First-principles data

Compound	Space group	Method	Result
NiSiP2	R3m	PET-OMat-S (machine-learned potential)	unit cell volume (hexagonal axes, Z = 3) 204.1 Å³
Ag2Pd3Sn2	R3m	WC	unit cell volume (hexagonal axes) 380.6 Å³; number of atoms in the cell 21
Ti4Mo	R-3m	DFT (PBEsol)	unit cell volume (hexagonal axes, 15 atoms) 242.4 Å³
ScPd2Zn	Fm-3m	r2SCAN meta-GGA	unit cell volume (16 atoms) 252.0 Å³; volume per atom 15.75 Å³
RuNiIr	I4mm	SevenNet-0 (machine-learned potential)	unit cell volume 78.62 Å³; number of formula units Z 2; volume per atom 13.10 Å³
MnB2	P6/mmm	AM05	unit cell volume (3 atoms) 22.16 Å³; volume per atom 7.388 Å³
Ca2Sn3Al	Cm	BEEF-vdW	unit cell volume 335.1 Å³; number of formula units Z 2
LiBe6H13	C2/c	r2SCAN meta-GGA	unit cell volume (Z = 8) 1302 Å³; volume per atom 8.140 Å³
AgBaO2	P4/mmm	r²SCAN+rVV10	unit cell volume (4 atoms) 65.88 Å³
ordered GaTe0.25Se0.25S0.5	P3m1	PET-OMAD-S+D3(BJ) (machine-learned potential)	unit cell volume (8 atoms) 182.4 Å³
alpha-CaAlF5	-	r²SCAN+rVV10	unit cell volume (28 atoms) 361.5 Å³
TiGe2	P6/mmm	PET-OMat-S (machine-learned potential)	unit cell volume 49.64 Å³; number of atoms in the cell 3; volume per atom 16.55 Å³
Ti2OsRu3Si2	Pn-3m	PET-OMAD-S (machine-learned potential)	unit cell volume 210.3 Å³; number of formula units Z 2; volume per atom 13.14 Å³
Hf2Nb2CN2	Imm2	PET-MAD-S 1.6 (machine-learned potential)	unit cell volume 179.8 Å³; number of atoms in the cell 14
Nb3Cu2Al	P4/mmm	PET-OMat-S (machine-learned potential)	unit cell volume (Z = 1) 94.35 Å³; volume per atom 15.72 Å³
CSe2	P42/mnm	r²SCAN+D3(BJ)	unit cell volume 184.1 Å³; number of atoms in the cell 6; volume per atom 30.69 Å³